formula & symmetry & theory & result \\
\hline
Ca$_3$Pd$_4$As$_4$ & Immm, no. 71 & DFT-r2SCAN & unit-cell volume (Z = 2) 442.6 Å³; volume per atom 20.12 Å³ \\
SrPb$_5$Te$_6$ & C2/m, no. 12 & DFT-PBEsol & unit-cell volume 816.3 Å³; number of atoms in the cell 24 \\
Ir$_2$InCd & P4/mmm, no. 123 & MACE-MPA-0 (machine-learned potential) & cell volume V (Z = 1) 67.96 Å³; volume per atom 16.99 Å³ \\
CsRb$_2$KH$_4$ & Cmmm, no. 65 & HSEsol & volume of the unit cell 418.3 Å³; number of atoms in the cell 16 \\
yttrium(II) oxide & R-3m, no. 166 & DFT-PBEsol & cell volume V (hexagonal axes, Z = 6) 211.6 Å³ \\
Ca$_2$LaFe$_3$O$_8$ & R-3m, no. 166 & r2SCAN+U & cell volume V (hexagonal axes, Z = 3) 572.5 Å³ \\
Zr$_3$Ti$_3$Ir$_2$ & R32, no. 155 & r2SCAN+rVV10 & cell volume V (hexagonal axes) 422.1 Å³; number of formula units Z 3 \\
orthorhombic perovskite magnesium titanium trioxide & - & rigid-ion Morse (force field) & unit cell volume (20 atoms) 201.6 Å³ \\
NaAgCo$_2$O$_3$ & C2/c, no. 15 & PBE+U & cell volume (56 atoms) 730.2 Å³ \\
MgCu$_5$Al$_2$ & P4/mmm, no. 123 & DFT-PBE & volume of the unit cell 107.2 Å³; number of atoms in the cell 8 \\
TlAcTe$_2$ & P4/mmm, no. 123 & r2SCAN+rVV10 & cell volume V 138.0 Å³; number of atoms in the cell 4; volume per atom 34.49 Å³ \\
LaCuNiGe$_2$ & P4/nmm, no. 129 & MACE-MPA-0 (machine-learned potential) & volume of the unit cell (10 atoms) 179.2 Å³ \\